DFT results

WMoPt2Al4 (Pmmm) by BEEF-vdW -> energy of formation -0.36 eV/atom
Aurivillius-phase Ti4Bi4SrO15 (Cmc21, No. 36) by DFT-r2SCAN -> electron mass (along c) 1.1 m_e, electron mass (along b) 1.4 m_e
BaSeS2 (P-421m) by r2SCAN + SOC -> undoped Seebeck coefficient (900 K) -385 μV/K
AgMoO6P (P21/c, No. 14), interstitial H atom (H_{i}) by r2SCAN with HSE06 band edges (remark: further charges may be stable) -> zero phonon line (hole capture at charge 0) 2.00 eV, relaxation energy (hole capture at charge 0) 0.66 eV, mean phonon energy (hole capture at charge 0) 100 meV, classical barrier to nonradiative capture (hole capture at charge 0) 0.69 eV, emission peak if radiative (hole capture at charge 0) 1.34 eV, emission width at 300 K (hole capture at charge 0) 0.62 eV
WZn3N4 (I-42m, No. 121) by EV93 (remark: doubtful) -> hole mass (harmonic mean over directions) 0.896 m_e
ordered TiPtGa0.5Al0.5 (P-6m2, No. 187) by DFT-r2SCAN -> electrons per atom (filled shells, Ga 4p) 2.5, band centre from the Fermi level (filled shells, Ga 4p) -3.80 eV, electrons per atom (filled shells, Al 3p) 2.5, band centre from the Fermi level (filled shells, Al 3p) -3.54 eV
In2LaNaI6 (R3, No. 146) by G0W0+BSE (remark: doubtful) -> binding energy of the lowest direct exciton 0.688 eV, refractive index at 589 nm with excitons 2.113
Os2KO6 (P-1, No. 2) by DFT-r2SCAN -> elastic constant (C11) 137 GPa, elastic constant (C12) 56.3 GPa, elastic constant (C13) 69.4 GPa, elastic constant (C22) 288 GPa, elastic constant (C23) 85.8 GPa, elastic constant (C33) 194 GPa
BeTe (110) (F-43m)/AlGaAs2 (100) (P-4m2) [zincblende (110)] heterostructure by r2SCAN+rVV10 with HSE06 band edges (remark: not checked against measurements) -> valence offset (film less substrate) -0.11 eV, conduction offset (film less substrate) 0.52 eV
Sn4SeS3 (Pm) by r2SCAN + SOC (remark: The undoped crystal's own electrons and holes change the coefficient by 10 μV/K or more up to 10¹⁸ per cm³ at 900 K, and the second set's often at heavier doping and lower temperature too. Those values hang on the gap, and on giving electrons and holes the same relaxation time. r2SCAN usually makes a gap too narrow. HSE06 gives these bands a gap of 0.99 eV) -> undoped carriers of each sign (600 K) 1.2e+16 per cm³, undoped carriers of each sign (900 K) 3.5e+17 per cm³
Ca2TaWO6 (P21/c) by r2SCAN+U shifted to the HSE06 gap -> refractive index at long wavelengths 2.33, electronic permittivity 5.41, refractive index at 589 nm 2.75, birefringence at long wavelengths 0.065, birefringence at 589 nm 0.176, onset of direct absorption at 1 per μm 2.07 eV
C14H14Br2N4Pb (P2/c) by r2SCAN+rVV10 -> electron mass within layers 16 m_e, electron density of states mass 10 m_e, effective density of conduction states at 300 K 8.5e+20 per cm³, distance to the next conduction band 0.00 eV, hole mass 3.1 m_e, hole mass within layers 2.4 m_e